DFT results

CaMnBr₄Cl₂ (space group C2, monoclinic) / TASK (remark: another spin order may be lower) / net magnetic moment: 3.00 μB/formula unit
nickel chromium gallium oxide (Ni₂CrGa₃O₈) (space group P1, triclinic) / PBE+U / net magnetic moment per formula unit: 0.00 μB